compound  symmetry  system  method  thermoelectric power (TEP) at 900 K with doping of 1e+18 per cubic centimetre [uV/K]  thermoelectric power (TEP) at 900 K with doping of 1e+19 per cubic centimetre [uV/K]  thermoelectric power (TEP) at 900 K with doping of 1e+20 per cubic centimetre [uV/K]  thermoelectric power (TEP) at 900 K with doping of 1e+21 per cubic centimetre [uV/K]
GeSi2As3  C2/m, monoclinic  electron transport  HSE06 + SOC  -631  -438  -247  -104